Calculated properties

1. β-(InₓGa₁₋ₓ)₂O₃ (x = 0.125)/β-AlInₓGa₁₋ₓO₃ (x = 0.25) heterostructure, coherently strained to (001)-oriented β-In₀.₂₅Ga₁.₇₅O₃: a dielectric-dependent hybrid + spin-orbit coupling (remark: this method failed a lab check: barrier for holes) hole barrier from the first layer into the second 0.144 eV
2. AlAs/GaP0.75Sb0.25 on GaAs(001): HSE06 + spin-orbit coupling hole barrier from the first layer into the second -0.661 eV, computed first layer's gap 1.971 eV, computed second layer's gap 1.469 eV
3. CaHfO₃/NaₓAg₁₋ₓTaO₃ (x = 0.5) heterostructure, coherently strained to (001)-oriented KTaO₃: a dielectric-dependent hybrid + spin-orbit coupling hole barrier from the first layer into the second -0.785 eV, computed first layer's gap 6.70 eV, computed second layer's gap 3.53 eV
4. PbGeO₃/LaAlₓSc₁₋ₓO₃ (x = 0.5) heterostructure, coherently strained to (001)-oriented PbGeO₃: a dielectric-dependent hybrid + spin-orbit coupling hole barrier from the first layer into the second 0.781 eV, computed first layer's gap 0.824 eV, computed second layer's gap 5.663 eV
5. CaZrₓSn₁₋ₓO₃ (x = 0.5)/LaScO₃ heterostructure, coherently strained to (001)-oriented LaScO₃: a dielectric-dependent hybrid + spin-orbit coupling hole barrier from the first layer into the second -0.697 eV, computed first layer's gap 6.443 eV, computed second layer's gap 6.168 eV
6. GaAs/InₓAl₁₋ₓP (x = 0.4375) heterostructure, coherently strained to (110)-oriented GaAs: HSE06 + spin-orbit coupling hole barrier from the first layer into the second 0.796 eV, computed first layer's gap 1.304 eV, computed second layer's gap 2.196 eV
7. LaSc0.25Lu0.75O3/SrSnO3 on SrSnO3(001): a dielectric-dependent hybrid + spin-orbit coupling hole barrier from the first layer into the second 1.085 eV, computed first layer's gap 6.308 eV, computed second layer's gap 4.281 eV
8. Ge/InₓAl₁₋ₓP (x = 0.4375) heterostructure, coherently strained to (110)-oriented GaAs: HSE06 + spin-orbit coupling hole barrier from the first layer into the second 1.38 eV, computed first layer's gap 0.711 eV
9. β-(AlₓGa₁₋ₓ)₂O₃ (x = 0.625)/β-Ga₂O₃ heterostructure, coherently strained to (010)-oriented β-Al₁.₂₅Ga₀.₇₅O₃: a dielectric-dependent hybrid + spin-orbit coupling (remark: this method failed a lab check: barrier for holes) hole barrier from the first layer into the second -0.065 eV
10. PbGeO3/CaTiO3 on CaTiO3(001): a dielectric-dependent hybrid + spin-orbit coupling hole barrier from the first layer into the second 0.846 eV, computed first layer's gap 0.847 eV, computed second layer's gap 3.919 eV
11. GaAs/Ge heterostructure, coherently strained to (110)-oriented Ge: HSE06 + spin-orbit coupling hole barrier from the first layer into the second -0.582 eV, computed first layer's gap 1.306 eV, computed second layer's gap 0.716 eV [lab value: the interface of Ge with GaAs: valence band offset 0.53 eV (Ge's edge is the higher)]
12. β-(AlₓGa₁₋ₓ)₂O₃ (x = 0.125)/β-Al₀.₂₅In₀.₂₅Ga₁.₅O₃ heterostructure, coherently strained to (2̄01)-oriented β-Ga₂O₃: a dielectric-dependent hybrid + spin-orbit coupling (remark: this method failed a lab check: barrier for holes) hole barrier from the first layer into the second -0.104 eV
13. AlₓGa₁₋ₓN (x = 0.125)/GaN heterostructure, coherently strained to (0001)-oriented GaN: HSE06 + spin-orbit coupling (remark: this method failed a lab check: barrier for holes) hole barrier from the first layer into the second -0.116 eV
14. BaₓSr₁₋ₓHfO₃ (x = 0.5)/LaAlₓY₁₋ₓO₃ (x = 0.5) heterostructure, coherently strained to (001)-oriented Ba₀.₅Sr₀.₅HfO₃: a dielectric-dependent hybrid + spin-orbit coupling hole barrier from the first layer into the second -0.486 eV, computed first layer's gap 6.000 eV, computed second layer's gap 6.495 eV
15. CaₓPb₁₋ₓSnO₃ (x = 0.5)/KNbₓSb₁₋ₓO₃ (x = 0.25) heterostructure, coherently strained to (001)-oriented PrScO₃: a dielectric-dependent hybrid + spin-orbit coupling hole barrier from the first layer into the second 0.877 eV, computed first layer's gap 3.302 eV, computed second layer's gap 2.754 eV
16. CdSe0.8125Te0.1875/GaAs0.1875Sb0.8125 on GaSb(110): HSE06 + spin-orbit coupling hole barrier from the first layer into the second -1.134 eV, computed first layer's gap 1.202 eV, computed second layer's gap 0.312 eV
17. SrHfₓTi₁₋ₓO₃ (x = 0.25)/KₓAg₁₋ₓNbO₃ (x = 0.5) heterostructure, coherently strained to (001)-oriented K₀.₅Ag₀.₅NbO₃: a dielectric-dependent hybrid + spin-orbit coupling hole barrier from the first layer into the second -0.379 eV, computed first layer's gap 3.692 eV, computed second layer's gap 2.731 eV
18. SrSnO₃/BaZrₓTi₁₋ₓO₃ (x = 0.75) heterostructure, coherently strained to (001)-oriented LaInO₃: a dielectric-dependent hybrid + spin-orbit coupling hole barrier from the first layer into the second -0.386 eV, computed first layer's gap 3.935 eV, computed second layer's gap 4.298 eV
19. La0.5Bi0.5Ga0.75In0.25O3/KTaO3 on La0.5Bi0.5Ga0.75In0.25O3(001): a dielectric-dependent hybrid + spin-orbit coupling hole barrier from the first layer into the second 0.794 eV, computed first layer's gap 3.996 eV, computed second layer's gap 3.820 eV
20. KNbO₃/SrHfO₃ heterostructure, coherently strained to (001)-oriented KNbO₃: a dielectric-dependent hybrid + spin-orbit coupling hole barrier from the first layer into the second 0.375 eV, computed first layer's gap 2.889 eV, computed second layer's gap 6.318 eV
21. BaSn0.25Ti0.75O3/YSc0.75In0.25O3 on NdScO3(001): a dielectric-dependent hybrid + spin-orbit coupling hole barrier from the first layer into the second 0.068 eV, computed first layer's gap 3.487 eV, computed second layer's gap 6.479 eV
22. YGaₓSc₁₋ₓO₃ (x = 0.75)/LaAlₓGa₁₋ₓO₃ (x = 0.75) heterostructure, coherently strained to (001)-oriented YGa₀.₇₅Sc₀.₂₅O₃: a dielectric-dependent hybrid + spin-orbit coupling hole barrier from the first layer into the second -0.137 eV, computed first layer's gap 6.809 eV, computed second layer's gap 6.017 eV
23. ZnO/Cd0.125Zn0.875O on ZnO(0001): HSE06 + spin-orbit coupling (remark: this method failed a lab check: barrier for holes) hole barrier from the first layer into the second -0.053 eV
24. β-Al₀.₅In₀.₂₅Ga₁.₂₅O₃/β-(AlₓGa₁₋ₓ)₂O₃ (x = 0.625) heterostructure, coherently strained to (010)-oriented β-Ga₂O₃: a dielectric-dependent hybrid + spin-orbit coupling (remark: this method failed a lab check: barrier for holes) hole barrier from the first layer into the second 0.152 eV